{"formula": "K2O", "sg": "I41/amd", "xc": "a fit to the RPA's screening (on r²SCAN's bands)", "screening wavenumber [Å⁻¹]": 1.04}
{"formula": "Ba₄BiS₂", "sg": "No. 63", "case": "(010) slab", "xc": "r²SCAN+rVV10", "surface energy γ [J m⁻²]": 0.60}
{"formula": "BaP₁₀", "sg": "No. 36", "case": "P monovacancy, 4a site at x = 0, y = 0.45, z = 0.94, growth conditions giving the lowest defect formation energy", "xc": "r²SCAN with HSE06 band edges", "remark": "further charges may be stable", "midgap formation energy [eV]": 0.91}
{"formula": "GaGeSe", "sg": "No. 166", "case": "two-dimensional crystal, 1L", "xc": "HSE06+D3", "calculated E_g^dir [eV]": 1.357}
{"formula": "NiPt₂", "sg": "No. 141", "xc": "DFT (r2SCAN)", "formation enthalpy [eV atom⁻¹]": -0.08}
{"formula": "LuAgOTe", "sg": "P4/nmm", "xc": "r²SCAN + spin-orbit coupling", "spin-splitting energy ΔE (VB) [meV]": 0.00, "linear spin-splitting coefficient for holes [eV Å]": 0.00, "spin-splitting energy ΔE (CB) [meV]": 0.00, "conduction-band spin-splitting coefficient α [eV Å]": 0.00}
{"formula": "Sr₂Bi₂O₅", "sg": "No. 46", "xc": "DFT (r2SCAN)", "electron band mass [m_0]": 0.88}
{"formula": "Mg₆TiO₈", "sg": "No. 225", "xc": "DD-RSH-CAM", "calculated band gap E_g [eV]": 7.97}
{"formula": "Y2MoCrSi2C", "sg": "Cm", "xc": "DFT (r2SCAN)", "closest Cr–C contact distance [Å]": 1.89, "closest Mo–C contact distance [Å]": 2.02, "closest Cr–Si contact distance [Å]": 2.45, "closest Mo–Si contact distance [Å]": 2.49, "closest Y–C contact distance [Å]": 2.57}
{"formula": "hafnium(IV) sulfide", "sg": "No. 166", "case": "temperature: 600 K", "xc": "r²SCAN+rVV10", "median mean free path (MFP) of heat-conducting phonons [nm]": 28, "median group velocity of heat-carrying phonons [km/s]": 2.9, "median lifetime of heat-carrying phonons [ps]": 8.6}
{"formula": "Ca₅Al₂P₆", "sg": "No. 55", "xc": "HSE06 + spin-orbit coupling", "a-axis Seebeck coefficient α_a (undoped, T = 600 K) [uV/K]": -1066, "a-axis Seebeck coefficient α_a (undoped, T = 900 K) [uV/K]": -738, "intrinsic Seebeck coefficient along the b axis at 600 K [uV/K]": -833, "intrinsic Seebeck coefficient along the b axis at 900 K [uV/K]": -625, "Seebeck coefficient S_c of the undoped material at 600 K [uV/K]": 111, "Seebeck coefficient S_c of the undoped material at 900 K [uV/K]": 101}
{"formula": "lanthanum dihydride (111) (Fm-3m)/Co₂AlSi₂(0001) (P-3m1) interface", "xc": "r²SCAN+rVV10", "work of interfacial separation [J m⁻²]": 2.69, "minimum distance across the interface d_min [Å]": 1.75, "work function difference (LaH₂ minus Co₂AlSi₂) [eV]": -2.37}
{"formula": "CuNiF₆", "sg": "No. 148", "case": "temperature: 300 K", "xc": "r²SCAN+U", "ω at 50% κ_ph accumulation [cm⁻¹]": 86, "ω at 90% κ_ph accumulation [cm⁻¹]": 216}
{"formula": "CaRuAsF", "sg": "No. 129", "xc": "DFT (r2SCAN)", "wavelength of the reflectance dip [nm]": 420, "reflectivity at the dip wavelength [%]": 30}
{"formula": "Zr₂TiCu", "sg": "No. 123", "xc": "PET-MAD-S 1.6 (machine-learned potential)", "remark": "doubtful: it relaxed to a cell whose proportions differ from the given one's by over 8%", "V/N [Å3/atom]": 18.9}
{"formula": "ScPdAu6", "sg": "C2/m", "xc": "DFT (r2SCAN)", "3d-projected local density of states at the Fermi level per eV per scandium atom": 0.72, "4d-projected local density of states at the Fermi level per eV per palladium atom": 0.29, "5d-projected local density of states at the Fermi level per eV per gold atom": 0.098}
{"formula": "ErCu3Fe4O12", "sg": "Im-3", "xc": "r²SCAN+U", "vibrational free energy at 50 K [meV per atom]": 67, "vibrational free energy at 100 K [meV per atom]": 66, "vibrational free energy at 200 K [meV per atom]": 57, "vibrational free energy at 298 K [meV per atom]": 42, "vibrational free energy at 600 K [meV per atom]": -42, "vibrational free energy at 1000 K [meV per atom]": -208}
{"formula": "Sc₂MoFe₃", "sg": "No. 166", "xc": "DFT (r2SCAN)", "volumetric mass density [g/cm^3]": 6.35, "energy relative to competing phases [meV per atom]": 58, "cohesive energy (E_coh) [eV atom⁻¹]": 4.68, "N(E_F) [per eV per atom]": 0.83}
{"formula": "FrCaH₃", "sg": "No. 221", "xc": "DFT (r2SCAN)", "mean Bader charge on francium atoms [e]": 0.75, "mean Bader charge on calcium atoms [e]": 1.52, "mean Bader charge on hydrogen atoms [e]": -0.76}
{"formula": "La3ZrN4", "sg": "Cmmm", "xc": "DFT (r2SCAN)", "Re(ε) at 633 nm": 4.9, "imaginary dielectric function ε_2(633 nm)": 2.8}
{"formula": "TiVO₄", "sg": "No. 51", "case": "(100) slab, 3.8 Å thick", "xc": "DFT-PBEsol", "magnetization M [μB per atom]": 0.11}
{"formula": "yttrium oxide (110) (Ia-3) covered by CaPtO₃(110) (Cmcm)", "xc": "r²SCAN+rVV10 with HSE06 band edges", "valence band offset ΔE_v (positive if lower in Y₂O₃) [eV]": 1.10, "conduction band offset ΔE_c (positive if lower in Y₂O₃) [eV]": -1.47}
{"formula": "CaGeN", "sg": "No. 129", "case": "+3% [001] uniaxial strain, lateral dimensions fixed", "xc": "HISS", "remark": "without LO-TO splitting", "highest-frequency Γ mode without LO–TO splitting [cm⁻¹]": 745}
{"formula": "dicalcium lead tetraoxide", "sg": "No. 55", "xc": "the study of doping limits (r²SCAN, against HSE06's band edges)", "n-type doping limit below the CBM [eV]": -0.05, "p-type Fermi-level pinning energy above the valence-band maximum [eV]": 1.17}
{"formula": "Li₂NpMo₂O₁₀", "sg": "No. 2", "case": "237Np Mössbauer parameters", "xc": "DFT (r2SCAN)", "neptunium isomer shift referenced to NpAl₂ [mm/s]": -52}
{"formula": "MgZnSe₂", "sg": "No. 31", "xc": "GW (G0W0 from r²SCAN)", "calculated min. direct gap [eV]": 3.54, "Z factor at the valence band edge": 0.79, "quasiparticle residue at the bottom of the conduction band": 0.82, "calculated band gap with SOC [eV]": 3.43, "calculated direct gap E_g,dir with spin-orbit coupling included [eV]": 3.43}
{"formula": "gallium monoselenide", "sg": "No. 164", "xc": "r²SCAN+rVV10", "formation enthalpy [eV atom⁻¹]": -0.67, "experimental value": "GaSe (phase not stated): formation enthalpy -158.99 kJ/mol (298 K)"}
{"formula": "Ca3CoRhO6", "sg": "P-1", "xc": "r²SCAN+U shifted to the HSE06 gap", "n (λ = 589 nm, E at 38° to c)": 1.70, "principal refractive index at 589 nm (38° from b)": 2.06, "n (λ = 589 nm, E at 52° to c)": 2.86}
{"formula": "KGeH2F8", "sg": "P-1", "xc": "hybrid DFT (HSE06)", "calculated band gap E_g [eV]": 2.75}
{"formula": "ScRh6P4", "sg": "P-6", "case": "(10-10) surface, ending in Rh over P", "xc": "DFT (r2SCAN)", "E_vac − E_F [eV]": 4.37}
{"formula": "beta-Fe₂O(PO₄)", "xc": "DFT (r2SCAN)", "magnetization M [μB per atom]": 0.00}
{"formula": "LiPaGeS₄", "sg": "No. 74", "xc": "r²SCAN shifted to the HSE06 gap", "calculated offset of the absorption onset above the band gap [eV]": 0.37, "E_onset (direct absorption, α = 10/μm) [eV]": 2.68, "α_dir(589 nm) [per μm]": 1.1, "η_max of an ideal 0.5 μm thick solar cell (direct transitions only) [%]": 18.2}